* Li2CO3(001) with a Rh(111) overlayer: r²SCAN+rVV10 with HSE06 band edges barrier height Φ_Bn 4.16 eV
* V2Gd5O12 [C2, No. 5]: r²SCAN+U and HSE06 maximum thickness-shear electromechanical coupling coefficient k² 1.2 %, largest effective e_31 of a substrate-clamped film 0.48 C/m², largest energy harvesting figure of merit e_31,f²/ε 1.5 GPa
* Ge2Pb3ZnO6 [P4mm]: TASK directionally averaged hole effective mass (harmonic mean) 0.904 m0
* C3HO6Tb [Pnma, No. 62]: r²SCAN+rVV10 shifted to the HSE06 gap n_a(589 nm) 1.72, refractive index n_b at 589 nm 1.74, refractive index along the c axis at 589 nm 1.72
* Cu2CdGeSe2S2 [C2], at 300 K: r²SCAN a-axis lattice thermal conductivity of a single 100 nm grain 1.6 W/m·K, lattice contribution to the thermal conductivity along b within one grain of size 100 nm 1.8 W/m·K, c-axis κ_ph within one 100 nm crystallite 1.8 W/m·K
* C8H6Mn2O6S3 [P21/m, No. 11]: r²SCAN+rVV10 mean Bader basin volume V_Bader of Mn 9.1 Å³, mean Bader basin volume V_Bader of H 6.4 Å³, mean Bader basin volume V_Bader of C 10.3 Å³, mean Bader basin volume V_Bader of O 19.5 Å³, mean Bader basin volume V_Bader of S 23.1 Å³
* pyrochlore Ru2Dy2O7, temp. 300 K: r²SCAN median mean free path of heat-carrying phonons 83 nm, median velocity of the phonons responsible for heat conduction 3.2 km s⁻¹, median lifetime of heat-carrying phonons 23 ps
* Hf3GeN2 [P63/mmc, No. 194]: HSE calculated electronic band gap 0.00 eV